LaHfGe₃ (P6₃/mmc) was studied in r2SCAN, where its Fermi-level DOS including spin-orbit effects equals 0.24 per eV per atom.

Within r2SCAN+rVV10 shifted to the HSE06 gap, C₂H₅NaO₆P₂Zn (P2₁/c) is found to have a refractive index along the b axis at 589 nm of 1.60, a n at 589 nm along the indicatrix axis 8° from the crystallographic c axis of 1.60 and a refractive index at 589 nm for light polarized almost perpendicular to the bc plane of 1.62.

Sc₂ZrNi₃Al₃ (Amm2) was studied in r2SCAN, where its imaginary dielectric function ε2 (interband only) at 0.5 eV equals 31, its imaginary dielectric function ε2 (interband only) at 0.75 eV equals 28, its imaginary dielectric function ε2 (interband only) at 1 eV equals 31, its imaginary dielectric function ε2 (interband only) at 1.25 eV equals 22, its imaginary dielectric function ε2 (interband only) at 1.5 eV equals 26 and its imaginary dielectric function ε2 (interband only) at 2 eV equals 27.

MgRh₆Ge₃P (P-6m2) was studied in r2SCAN, where its zz component of the Mg electric-field-gradient tensor in its principal axis system equals -0.40 ×10²¹ V/m², its asymmetry parameter of the electric field gradient at Mg equals 0.00, its magnitude of the Mg quadrupole coupling constant equals 1.92 MHz, its position of the highest-frequency peak in the magnesium NQR spectrum equals 0.577 MHz, its zz component of the Ge electric-field-gradient tensor in its principal axis system equals 9.31 ×10²¹ V/m² and its asymmetry parameter of the electric field gradient at Ge equals 0.73.

LiAg2In4 (P4/mmm) was studied in r2SCAN, where its K0 equals 56 GPa.

Within PBEsol, Hg₃ZnS₄ (Amm2) (P = 2 GPa) is found to have a frequency of the lowest Γ-point optical mode (negative values denote imaginary frequencies) of 13.01 cm^-1.

Within r2SCAN, La₂Mg₄NiAu (Amm2) is found to have a modulus of rigidity of 26.4 GPa, a modulus of elasticity of 68.1 GPa, a Poisson's ratio ν of 0.29, a density of 5.54 g/cm³, a bulk modulus under hydrostatic loading of 53.9 GPa and an elastic anisotropy (universal index) of 1.1.

Within PBEsol, the Ru₂Si(010) surface (Pnma) (slab thickness = 8.0 Å) is found to have an average DOS within approximately ±0.2 eV of the Fermi level of 0.764 states/eV per atom.

Cu2In2O5 (Pna21) was studied in r2SCAN, where its K0 equals 145 GPa.

Fe2AlSi (P4/mmm) was studied in r2SCAN, where its CIE 1976 lightness equals 75, its CIE b* equals 4 and its chroma C* equals 5.

Within r2SCAN, AuZn₅ (Amm2) (remark: doubtful: two programs disagree under PBEsol) is found to have an index of refraction at 193 nm of 0.560.

In experiments on Au on C (diamond), the work of adhesion is 0.12 J/m² (liquid metal, contact angle). Within r2SCAN+rVV10, Au(001) on a diamond-structured C(001) substrate (remark: this method failed its lab check) is found to have an ideal work of separation of 2.37 J/m² and a work of adhesion (lesser of the work of separation and twice the metal surface energy) of 2.37 J/m².